{"formula": "CoRe3(221) surface", "sg": "Pm-3n", "case": "without spin polarization", "xc": "GGA-PBEsol", "work function [eV]": 4.61}